{"compound": "monoclinic ordered InBr0.8I0.2", "space_group": "C2/m, no. 12", "method": "DFT-PBEsol", "unit cell volume (20 atoms) [Å³]": 693.8}
{"compound": "Ni2InSb3", "space_group": "Pm", "method": "r2SCAN+rVV10", "volume of the unit cell [Å³]": 1758, "number of atoms in the cell": 78}